{"compound": "Ba₂VO(PO₄)₂", "space_group": "C2/c", "method": "hybrid DFT (HSE06)", "calculated minimum direct band gap [eV]": 3.98}
{"compound": "NaVBr4", "space_group": "P-1", "method": "hybrid DFT (HSE06)", "calculated minimum direct band gap [eV]": 2.57}
{"compound": "glaserite-type rubidium lutetium double phosphate", "method": "DFT (r2SCAN)", "calculated minimum direct band gap [eV]": 5.75}
{"compound": "C₇H₆INO₄S", "space_group": "P2₁/c", "method": "r2SCAN+rVV10", "calculated minimum direct band gap [eV]": 3.20, "calculated Eg (with SOC) [eV]": 3.13}
{"compound": "Y₂W₂O₉", "space_group": "P-1", "method": "hybrid DFT (HSE06)", "calculated minimum direct band gap [eV]": 4.48, "calculated Eg (with SOC) [eV]": 4.46, "calculated minimum direct band gap with spin-orbit coupling [eV]": 4.46}
{"compound": "Na₅ReO₆", "space_group": "C2/m", "method": "r2SCANh", "calculated minimum direct band gap [eV]": 3.57, "calculated Eg (with SOC) [eV]": 3.48, "ρ_calc [g/cm3]": 4.68, "energy relative to the most stable decomposition products [meV atom⁻¹]": -114}
{"compound": "C₆H₄BrHgNO₂", "space_group": "C2/c", "method": "r2SCAN+rVV10", "calculated minimum direct band gap [eV]": 3.01, "calculated Eg (with SOC) [eV]": 2.96}
{"compound": "Rb2PdGe2S6", "space_group": "Immm", "method": "hybrid DFT (HSE06)", "calculated minimum direct band gap [eV]": 2.64, "calculated Eg (with SOC) [eV]": 2.54}
{"compound": "MgCl2·6H2O", "space_group": "C2/m", "method": "hybrid DFT (HSE06)", "calculated minimum direct band gap [eV]": 6.48, "calculated Eg (with SOC) [eV]": 6.47}
{"compound": "TlCdScF₆", "space_group": "Imma", "method": "hybrid DFT (HSE06)", "calculated minimum direct band gap [eV]": 6.22, "calculated Eg (with SOC) [eV]": 5.93, "calculated minimum direct band gap with spin-orbit coupling [eV]": 5.96}
{"compound": "SrYAuTe₃", "space_group": "P2₁/m", "method": "r2SCAN+rVV10", "calculated minimum direct band gap [eV]": 0.70, "calculated Eg (with SOC) [eV]": 0.46}
{"compound": "NaSrBP2O8", "space_group": "Cc", "method": "hybrid DFT (HSE06)", "calculated minimum direct band gap [eV]": 7.17, "calculated Eg (with SOC) [eV]": 7.12}
{"compound": "LiGdF4", "space_group": "I41/a", "method": "DFT-PBEsol", "calculated minimum direct band gap [eV]": 4.75}
{"compound": "RbNaReBr6", "space_group": "P-31c", "method": "hybrid DFT (HSE06)", "calculated minimum direct band gap [eV]": 2.97}
{"compound": "C19H24N4O2", "space_group": "P1", "method": "r2SCAN+rVV10", "calculated minimum direct band gap [eV]": 3.98}
{"compound": "Ge₃MoO₈", "space_group": "C2/m", "method": "hybrid DFT (HSE06)", "calculated minimum direct band gap [eV]": 2.08}